Computed values

According to r2SCAN meta-GGA, D023 Ag3Mg has a nearest neighbours (Ag–Ag) of 2.89 Å and a nearest neighbours (Mg–Ag) of 2.89 Å.

According to r2SCAN meta-GGA, Mn5B2P in I4/mcm has a nearest neighbours (B–B) of 1.85 Å, a nearest neighbours (Mn–B) of 2.17 Å and a nearest neighbours (Mn–P) of 2.36 Å.

According to r2SCAN meta-GGA, Y3La7 in Immm has a nearest neighbours (La–Y) of 3.36 Å and a nearest neighbours (La–La) of 3.59 Å.

At the r2SCAN+U level, lepidocrocite (FeO2H) in Cmcm shows a nearest neighbours (O–H) of 1.21 Å and a nearest neighbours (Fe–O) of 1.98 Å.